First-principles data

Compound, Space group, Case, Theory, Result
NiPd2Bi4, C2/m, -, r2SCAN, EFG Vzz (Ni) -2.68 ×10²¹ V/m²; ηQ(Ni) 0.45; magnitude of the Ni quadrupole coupling constant 10.5 MHz; highest pure quadrupole resonance frequency of nickel 5.43 MHz; EFG Vzz (Pd) -3.09 ×10²¹ V/m²; ηQ(Pd) 0.06
(110) tetragonal Ir3ZnGa2 surface, P4/mmm, 6.4-Å-thick slab, r2SCAN, density of states within about 0.2 eV of the Fermi energy 0.535 states/eV per atom
rhombohedral NaGeP, R3m, -, vdW-DF, minimum optical phonon frequency ω_min at the Γ point (imaginary modes negative) 110.2 cm^-1
ScPtCu, I4mm, -, r2SCAN, heat of formation -0.8 eV per atom